Simulation summary

Compound, Symmetry, Method, Remark, Magnetic moment [μB per formula unit]
Cr5AlSi4, "P4/mmm, no. 123", OFR2, another spin order may be lower, 9.75
NaNiTiF7, Imma, r2SCAN, -, 0.00
NaBiF4 (sodium bismuth tetrafluoride), "I4_1/amd, no. 141", r2SCAN, -, 0.00
YOs2Si2, "I4/mmm, no. 139", r2SCAN, -, 0.00
TlCuMnS2, "P4/nmm, no. 129", r2SCAN, -, 0.00
V2Pt2SSe7, "P3m1, no. 156", optB86b-vdW, another spin order may be lower, 2.51
Tl2FeGaS4, "C2, no. 5", r2SCAN+rVV10, -, 0.00
EuLiTeF, "P4/nmm, no. 129", mBEEF, another spin order may be lower, 7.0
Ti4TaAl3, "P4/mmm, no. 123", r2SCAN, -, 0.00
BaCaHgAs2, "I-4m2, no. 119", r2SCAN+rVV10, -, 0.00
CaCuO(PO4), "C2/c, no. 15", r2SCAN, the magnetic order is undecided, 0.78
NaPdPt, Cmcm, r2SCAN, -, 0.00
ScMgH4, "P4/mmm, no. 123", r2SCAN+rVV10, -, 0.00
Co4GeSi3, "Pm, no. 6", LAK, another spin order may be lower, 2.26
SrMg2Cd9, "I4_1/amd, no. 141", PBEsol, -, 0.00
In8BiAs7, F-43m, r2SCAN+rVV10, -, 0.00